Computed values

hexagonal Ti4InAl (P-6m2, no. 187)
functional: LAK
unit cell volume: 108.6 Å³
number of atoms in the cell: 6

KLuTe2 (R-3m)
functional: PET-OMAD-S+D3(BJ) (machine-learned potential)
unit cell volume (hexagonal axes): 377.4 Å³
number of atoms in the cell: 12

orthorhombic BaHo2ZnO5 (Pnma, no. 62)
functional: revPBE+D3
unit cell volume (Z = 4): 493.2 Å³
volume per atom: 13.70 Å³

monoclinic Zn2InGaAl2O8 (Pm, no. 6)
functional: GGA-PBE
unit cell volume: 154.7 Å³
number of formula units Z: 1

orthorhombic YLuOs4Si4 (Cmmm, no. 65)
functional: GGA-PBEsol
unit cell volume (20 atoms): 325.5 Å³

trigonal HfPt2Se3Te3 (P3m1, no. 156)
functional: optB88-vdW
unit cell volume (9 atoms): 233.0 Å³
volume per atom: 25.89 Å³

tetragonal Sr4La2AlInO2 (I4/mmm, no. 139)
functional: HISS
unit cell volume: 538.6 Å³
number of atoms in the cell: 20
volume per atom: 26.93 Å³

rhombohedral SnGeSi6 (R3, no. 146)
functional: GGA-PBEsol
unit cell volume (hexagonal axes): 472.9 Å³
number of formula units Z: 3

C11b Hf2Cu
functional: MACE-MPA-0 (a learned potential that was trained on PBE), at its own relaxed structure and not DFT's
unit cell volume (6 atoms): 112.9 Å³

rhombohedral Al3Ga3WO12 (R3, no. 146)
functional: GGA-PBEsol
unit cell volume (hexagonal axes): 545.2 Å³
number of formula units Z: 3

orthorhombic CrCoIr2 (Amm2, no. 38)
functional: r²SCAN
unit cell volume (Z = 4): 210.2 Å³

monoclinic SbSe2 (C2/m, no. 12)
functional: rev-vdW-DF2
unit cell volume (Z = 4): 337.0 Å³

hexagonal AuAg3 (P63/mmc, no. 194)
functional: PET-OMat-S (machine-learned potential)
unit cell volume: 142.9 Å³
number of atoms in the cell: 8

B8 BaO
functional: GGA-PBEsol
unit cell volume: 79.47 Å³
number of atoms in the cell: 4

orthorhombic MgHgO2 (Pmmn, no. 59)
functional: PET-OMAD-S (machine-learned potential)
unit cell volume: 96.65 Å³
number of atoms in the cell: 8

orthorhombic Rb2Te3 (Immm, no. 71)
functional: DFT-LDA
unit cell volume (Z = 2): 364.5 Å³

MgCu2SiS2Te2 (C2)
functional: r²SCAN
unit cell volume (Z = 2): 364.9 Å³

langasite-type Sr3Fe3NbSi2O14
functional: HSE
unit cell volume: 308.7 Å³
number of atoms in the cell: 23

tetragonal Sc3TiZn4 (P4/mmm, no. 123)
functional: r²SCAN
unit cell volume (Z = 1): 140.8 Å³

YW2Si2C (P4/mmm)
functional: PBEsol+SOC
unit cell volume: 92.07 Å³
number of formula units Z: 1

cubic RuCuAl (F-43m, no. 216)
functional: GGA-PBEsol
unit cell volume: 176.5 Å³
number of formula units Z: 4

rhombohedral Th3N4 (R-3m, no. 166)
functional: AM05
unit cell volume (hexagonal axes): 346.9 Å³
number of atoms in the cell: 21
volume per atom: 16.52 Å³

orthorhombic Hg2AsCl (Pmma, no. 51)
functional: r2SCAN+D4
unit cell volume (8 atoms): 227.1 Å³

β1-K2UF6
functional: r²SCAN
unit cell volume (Z = 1): 137.7 Å³